CdSbP [C2] by r2SCAN+rVV10 → density 5.58 g/cm³, energy above competing phases 64 meV/atom, cohesive energy 2.60 eV/atom
ZnB2GeO6 [R-3, #148] by r2SCAN → lowest optical phonon at the zone centre (negative if imaginary) 174.2 cm⁻¹
Hf2Be17 [R-3m, #166] by r2SCAN → shear modulus 157 GPa, Young's modulus 338 GPa, Poisson ratio 0.08, density 4.83 g/cm³, hydrostatic bulk modulus 134 GPa, universal anisotropy index 0.01 [lab value: density 4.78 g/cm³ (rhombohedral, X-ray density)]
Tl3UF8 [I4/mmm, #139] by r2SCAN+U → electrons per atom (filled shells, U 5f) 2.3, band centre from the valence band top (filled shells, U 5f) -2.30 eV, electrons per atom (filled shells, F 2p) 5.5, band centre from the valence band top (filled shells, F 2p) -3.67 eV
Ag4AlSn [P4/mmm, #123] by r2SCAN → width of hyperbolic range 0.00 eV, mean interband ε2 from 800 to 2500 nm 54
Ga2GeBi [I-42d, #122] by r2SCAN+rVV10 → mean Bader charge (Ga) 0.26 e, mean Bader charge (Ge) -0.32 e, mean Bader charge (Bi) -0.20 e
Li2SrOs2O7 [I4/mmm, #139] by r2SCAN → largest spin moment within a sphere 1.03 μB
Cu2HgZrSe2Te2 [Fmm2] by PBEsol → lowest optical phonon at the zone centre (negative if imaginary) 22.17 cm⁻¹
LaBiO4 [C2/c, #15], Bi self-interstitial (Bi_i), assuming phase equilibrium with the bulk decomposition products by r2SCAN with HSE06 band edges (remark: further charges may be stable) → formation energy with Fermi level at valence band top (charge +3) -1.97 eV, formation energy with Fermi level at valence band top (charge +1) 1.82 eV
ordered CuIn0.5Al0.5S2 [I-42m, #121], Cu antisite on the In site (Cu_In), at the defect's most favorable μ limit by r2SCAN with HSE06 band edges → formation energy with Fermi level in mid gap 0.26 eV
NbSbF10 [P-1], holes by HSE06 + SOC (remark: The holes are so heavy that they may hop rather than move in bands, which the calculation assumes) → Seebeck coefficient at 600 K (doping 1e+18 per cm³) 837 μV/K, Seebeck coefficient at 600 K (doping 1e+19 per cm³) 639 μV/K, Seebeck coefficient at 600 K (doping 1e+20 per cm³) 441 μV/K, Seebeck coefficient at 600 K (doping 1e+21 per cm³) 245 μV/K
(001) K2HgCl4·H2O surface [Pbam, #55], outermost layer 2 H, subsurface 2 Cl, from the bulk band edges by r2SCAN → surface ionization energy 6.94 eV
CuAgCdSiS2Te2 [C2, #5] by PBEsol → volume 24.1 Å³ per atom
Ba2PdPtO6 [P-3m1, #164] by r2SCAN (remark: elastically unstable) → density 7.42 g/cm³
LaPt4In [Cmmm, #65] by r2SCAN → mean Bader basin volume (La) 20.9 Å³, mean Bader basin volume (Pt) 20.2 Å³, mean Bader basin volume (In) 15.9 Å³
ordered Cd0.8Zn0.2S [R3m, #160], Zn antisite on the Cd site (Zn_Cd), 3a (0, 0, 0.2), allowed μi giving the lowest defect ΔHf by r2SCAN with HSE06 band edges → formation energy with Fermi level in mid gap -0.02 eV